First-principles data

| Formula | Space group | Case | Theory | Remark | Result |
|---|---|---|---|---|---|
| CaPdAs | P-6m2 | - | r²SCAN | metallic, and in good metals electrons carry most of the heat | PBEsol Wiedemann-Franz electronic thermal conductivity κel at room temperature 35 W/(m·K); K/μ 2.36; speed of sound (longitudinal) 4.50 km s⁻¹; transverse sound velocity 2.34 km s⁻¹; average acoustic velocity 2.62 km s⁻¹; Debye temperature θD 282 K; theoretical minimum κL 0.67 W/(m·K) |
| In2PoSe2 | I41md | - | r²SCAN+rVV10 | - | energy offset between the first and second valence bands 0.00 eV |
| Mo3PdN | Pm-3m | - | r²SCAN | - | ε′(633 nm) -0.63; Im(ε) at 633 nm 23 |
| Ca3Ga2O6 | R-3m | (10-10) face | r²SCAN+rVV10 | perhaps lowered by a distortion | surface formation energy 0.99 J m-2 |
| ScIrSn | F-43m | - | LDA | - | formation energy from the elements -0.72 eV/atom |
| HfZrN2 | R-3m | - | Eliashberg theory (on r²SCAN's linear response, with PBEsol's spin-orbit correction) | - | linear specific heat coefficient γel (r2SCAN, incl. any SOC correction) 5.48 mJ/(mol K²); superconducting transition temperature from anisotropic Eliashberg theory in r2SCAN, including any correction for spin-orbit coupling 13.5 K; λ 0.87; Tc from the isotropic Eliashberg equations using r2SCAN with any SOC correction applied 12.7 K; r2SCAN Fermi-surface spread of the superconducting gap Δk, including any spin-orbit correction 47 %; defect-free London length λL calculated with r2SCAN, including the spin-orbit correction if any 35 nm |
| Li2GeWO6 | R3 | - | r²SCAN | - | basal-plane hole effective mass 2.7 mₑ; hole effective mass along [001] 7.9 mₑ |
| rhombohedral BaSb₂B₂O₇ | R32, No. 155 | substitutional Sm impurity at the Sb site, defect formation energy minimized over growth conditions | r²SCAN with HSE06 band edges | - | defect formation energy E^f for a mid-gap Fermi level 2.57 eV |
| CdHg2ZnS4 | Fmm2 | - | GGA-PBEsol | - | cell volume per atom 23.6 A^3/atom |
| Ba2Sr3Pd2 | C2/m | - | r²SCAN | - | average volume of barium atoms by Bader partitioning 41.0 Å^3; average volume of strontium atoms by Bader partitioning 34.5 Å^3; average volume of palladium atoms by Bader partitioning 49.1 Å^3 |
| amorphous Sn47Zn40In13 oxide | - | - | r²SCAN+rVV10 | a learned potential made the glass | mass density (ρ) 6.279 g cm⁻³; tensile modulus 111.073 GPa; mean coordination of the cations 5.207; mean bond length 2.058 Å; E_form -1.689 eV/atom |
| Na5H7Se4O18 | P-1 | negative charge carriers (e⁻) | r²SCAN + spin-orbit coupling | - | (S²σ/τ)_max at room temperature 3.2 ×10¹⁰ W/(m K² s); (S²σ/τ)_max at T = 600 K 8.6 ×10¹⁰ W/(m K² s); (S²σ/τ)_max at T = 900 K 14 ×10¹⁰ W/(m K² s) |